{"compound": "Ba", "space_group": "Im-3m", "method": "r2SCAN+rVV10", "density ρ [g cm⁻³]": 3.64, "cohesive energy per atom [eV per atom]": 2.23, "density of states at the Fermi level [per eV per atom]": 1.137, "experimental value": "density 3.59 g/cm³, cohesive energy 41.7 kcal/mol (heat of atomization)"}